Task: estimate the r²SCAN result for Ta₅Mo₄Rh (space group P4/mmm, #123).
Answer: unscreened plasma energy of free electrons 4.97 eV, least unscreened plasma energy over polarisations 4.08 eV, lowest plasmon 15.15 eV, plasmonic quality −ε1/ε2 at 633 nm 0.20, sunlight absorbed by an opaque piece 35 % and daylight through a 10 nm film 20 %

Q: What does r²SCAN give for Ho₂Ti₃Si₄ (space group P4₁2₁2, #92)?
A: The unscreened plasma energy of free electrons is 1.73 eV, the least unscreened plasma energy over polarisations is 1.32 eV, the lowest plasmon is 17.18 eV, the sunlight absorbed by an opaque piece is 50 %, the daylight through a 10 nm film is 27 % and the width of hyperbolic range is 0.00 eV.

Q: What does r²SCAN give for CePd₂Zn₃ (space group P6/mmm, #191)?
A: The unscreened plasma energy of free electrons is 5.33 eV, the least unscreened plasma energy over polarisations is 4.36 eV, the lowest plasmon is 11.99 eV, the plasmonic quality −ε1/ε2 at 633 nm is 0.71, the sunlight absorbed by an opaque piece is 35 % and the daylight through a 10 nm film is 40 %.

Q: What does r²SCAN+rVV10 give for Y₈GeTe₃S₃ (space group R3̄m, #166)?
A: The unscreened plasma energy of free electrons is 2.21 eV, the least unscreened plasma energy over polarisations is 1.53 eV, the lowest plasmon is 16.29 eV, the sunlight absorbed by an opaque piece is 54 %, the daylight through a 10 nm film is 46 % and the width of hyperbolic range is 0.00 eV.

Q: What does r²SCAN give for Pd₅AuH₄ (space group C2/m, #12)?
A: The unscreened plasma energy of free electrons is 5.09 eV, the least unscreened plasma energy over polarisations is 4.25 eV, the plasmonic quality −ε1/ε2 at 633 nm is 0.38, the sunlight absorbed by an opaque piece is 37 %, the daylight through a 10 nm film is 29 % and the width of hyperbolic range is 0.00 eV.

Q: What does r²SCAN give for Sc₄AuZnC₂ (space group P6̄m2, #187)?
A: The unscreened plasma energy of free electrons is 3.12 eV, the least unscreened plasma energy over polarisations is 1.65 eV, the lowest plasmon is 12.40 eV, the sunlight absorbed by an opaque piece is 51 %, the daylight through a 10 nm film is 26 % and the width of hyperbolic range is 0.05 eV.

Q: What does r²SCAN give for MgPt₂B (space group P6₂22, #180)?
A: The unscreened plasma energy of free electrons is 4.60 eV, the lowest plasmon is 16.24 eV, the plasmonic quality −ε1/ε2 at 633 nm is 0.31, the sunlight absorbed by an opaque piece is 41 %, the daylight through a 10 nm film is 34 % and the width of hyperbolic range is 0.00 eV.

Q: What does r²SCAN give for Nb3Rh2Ir3 (space group Pmmm)?
A: The unscreened plasma energy of free electrons is 5.00 eV, the least unscreened plasma energy over polarisations is 4.23 eV, the sunlight absorbed by an opaque piece is 37 %, the daylight through a 10 nm film is 11 %, the width of hyperbolic range is 0.00 eV and the mean interband ε2 from 800 to 2500 nm is 44.

Task: estimate the r²SCAN+rVV10 result for La₄SnBiSe₂ (space group P2/m, #10).
Answer: unscreened plasma energy of free electrons 2.99 eV, lowest plasmon 11.61 eV, sunlight absorbed by an opaque piece 64 %, daylight through a 10 nm film 42 %, width of hyperbolic range 0.00 eV and mean interband ε2 from 800 to 2500 nm 6.6

Q: What does r²SCAN give for Sc₆Pt₁₃In₄ (space group Im3̄m, #229)?
A: The unscreened plasma energy of free electrons is 2.73 eV, the lowest plasmon is 11.80 eV, the sunlight absorbed by an opaque piece is 46 %, the daylight through a 10 nm film is 19 % and the mean interband ε2 from 800 to 2500 nm is 33.

Q: What does r²SCAN give for Zr₂Pt₂In (space group P4₂/mnm, #136)?
A: The unscreened plasma energy of free electrons is 3.32 eV, the least unscreened plasma energy over polarisations is 2.47 eV, the lowest plasmon is 13.22 eV, the sunlight absorbed by an opaque piece is 43 %, the daylight through a 10 nm film is 21 % and the width of hyperbolic range is 0.00 eV.

Q: What does r²SCAN give for ordered Ta₀.₅Nb₂.₅W₂ (space group P4/mmm, #123)?
A: The unscreened plasma energy of free electrons is 7.25 eV, the least unscreened plasma energy over polarisations is 6.31 eV, the lowest plasmon is 14.39 eV, the plasmonic quality −ε1/ε2 at 633 nm is 0.13, the sunlight absorbed by an opaque piece is 33 % and the daylight through a 10 nm film is 21 %.

Q: What does r²SCAN give for ZnGa₄Al₄ (space group I4/mmm, #139)?
A: The unscreened plasma energy of free electrons is 10.68 eV, the least unscreened plasma energy over polarisations is 10.53 eV, the lowest plasmon is 14.67 eV, the plasmonic quality −ε1/ε2 at 633 nm is 2.5, the sunlight absorbed by an opaque piece is 8 % and the daylight through a 10 nm film is 7 %.

Task: estimate the r²SCAN result for MgSiB (space group R3m, #160).
Answer: unscreened plasma energy of free electrons 6.44 eV, least unscreened plasma energy over polarisations 5.83 eV, lowest plasmon 17.43 eV, interband onset 1.45 eV, sunlight absorbed by an opaque piece 44 % and daylight through a 10 nm film 42 %

Task: estimate the r²SCAN+rVV10 result for La₃MgN (space group Pm3̄m, #221).
Answer: unscreened plasma energy of free electrons 4.20 eV, lowest plasmon 10.94 eV, plasmonic quality −ε1/ε2 at 633 nm 0.34, sunlight absorbed by an opaque piece 43 %, daylight through a 10 nm film 30 % and mean interband ε2 from 800 to 2500 nm 18

Q: What does r²SCAN+U give for BaLaMn₂O₅ (space group P4/mmm, #123)?
A: The unscreened plasma energy of free electrons is 2.63 eV, the least unscreened plasma energy over polarisations is 0.02 eV, the lowest plasmon is 1.48 eV, the interband onset is 2.92 eV, the width of clear window above plasmon is 1.43 eV and the sunlight absorbed by an opaque piece is 73 %.